RuLa2Te in #166 by HSE06 -> volume of the conventional unit cell (hexagonal axes) 358.0 Å³, number of atoms in the cell 12
UB4 in #127 by revTPSS -> unit cell volume 190.6 Å³, number of atoms in the cell 20
V12O29 in #12 by r²SCAN -> volume of the unit cell 995.5 Å³, number of atoms in the cell 82
SnSbAs2 in R3m by r²SCAN -> unit cell volume (hexagonal axes) 310.3 Å³, number of atoms in the cell 12
Sn8AuNi in #21 by PBEsol -> volume of the unit cell (20 atoms) 469.9 Å³
thortveitite-type Ca2As2O7 in #12 by MACE-MPA-0 (machine-learned potential) -> volume of the unit cell 329.9 Å³, number of formula units Z 2
GaCd2AgS4 in #31 by PBE0 -> cell volume 377.8 Å³, number of formula units Z 2, volume per atom 23.61 Å³
ZnMnTe3O8 in #5 by PBE+U -> unit-cell volume 833.0 Å³, number of formula units Z 4